DFT results

PBEsol predicts that KTl2F7 (space group Cmmm) has a cell volume of 332.4 Å³ and a number of atoms in the cell of 20.
PET-MAD-S 1.6 (machine-learned potential) gives Ba2AuO2Cl (space group #166) a cell volume (hexagonal axes) of 471.4 Å³ and a number of atoms in the cell of 18.
LDA gives MgSc2SiO6 (space group #148) a cell volume (hexagonal axes) of 286.3 Å³, a number of atoms in the cell of 30 and a volume per atom of 9.542 Å³.
r²SCAN predicts that Zr4GaN2 (space group #194) has a cell volume of 227.8 Å³, a number of atoms in the cell of 14 and a volume per atom of 16.27 Å³.
HSE06 gives hexagonal Co2Ge (space group P63/mmc) a cell volume of 65.86 Å³, a number of formula units Z of 2 and a volume per atom of 10.98 Å³.
PBEsol gives Ba2WInO6 (space group #225) a cell volume (Z = 4) of 558.4 Å³.
HSE12 gives Ta2RuGe2 (space group #127) a cell volume (10 atoms) of 157.4 Å³.
HSE06+D3(BJ) gives Hf2ZrS2Se4 (space group #12) a cell volume of 413.3 Å³ and a number of atoms in the cell of 18.
SCAN+rVV10 predicts that PbPtO3 (space group #63) has a cell volume of 258.3 Å³ and a number of atoms in the cell of 20.
GFN1-xTB (tight binding) predicts that Sn2C9Si5 (space group #160) (remark: doubtful: it relaxed to a cell whose proportions differ from the given one's by over 8%) has a cell volume (hexagonal axes, Z = 3) of 560.4 Å³.
PBEsol gives HfZrO4 (space group #13) a cell volume of 167.9 Å³ and a number of atoms in the cell of 12.
PBEsol gives Ni5Cu3Sn4 (space group #156) a cell volume (Z = 1) of 167.2 Å³.